DFT results

PBEsol run on Be5ZnO6 (P31m) finished: cell volume V = 90.63 Å³, number of atoms in the cell = 12, volume per atom = 7.553 Å³
HSE06 run on La₂WO₆ (P2₁2₁2₁) finished: cell volume = 532.4 Å³, number of atoms in the cell = 36, volume per atom = 14.79 Å³
r2SCAN run on BaMg₂Au₂ (I4/mmm) finished: cell volume (Z = 2) = 252.6 Å³
r2SCAN run on Nb₆NiRh (Pm3̄) finished: conventional cell volume = 133.4 Å³, number of atoms in the cell = 8
LDA run on GeAs2S2Te2 (R3m) finished: cell volume (hexagonal axes) = 472.1 Å³, number of formula units Z = 3
PW91 run on BaGeCO (P3m1) finished: volume of the conventional unit cell (4 atoms) = 72.24 Å³
Stillinger-Weber (force field) run on Hg₃ZnS₂Te₂ (Cm) finished: unit cell volume = 441.5 Å³, number of formula units Z = 2
LDA run on C₅H₃Cl₂HgI₂As (C2/c) finished: cell volume V = 2164 Å³, number of atoms in the cell = 112
PBEsol+D3 run on SrAsH (P21/m) finished: conventional cell volume (Z = 2) = 126.0 Å³
PBEsol run on ordered Zn₂SnS₁.₅Se₁.₅ (Cm) finished: unit cell volume = 639.0 Å³, number of atoms in the cell = 24, volume per atom = 26.63 Å³
r2SCAN run on Nd₂TiO₃S₂ (Immm) finished: unit cell volume = 266.1 Å³, number of atoms in the cell = 16, volume per atom = 16.63 Å³
PET-OMat-S (machine-learned potential) run on NbW₂Ge₂Si₄ (Fmm2) finished: unit cell volume (36 atoms) = 525.9 Å³
HSE06 run on RuCuAl₂ (Fm3̄m) finished: unit cell volume = 209.7 Å³, number of atoms in the cell = 16
PBE+D3(BJ) run on CuSn₂ZnO₄ (P4mm) finished: unit cell volume (Z = 1) = 127.3 Å³
PBEsol run on Ga₆PSb₃As₂ (C2) finished: unit cell volume = 600.9 Å³, number of formula units Z = 2
revPBE+D3 run on BaNiF₄ (Cmc2₁) finished: unit cell volume = 366.0 Å³, number of formula units Z = 4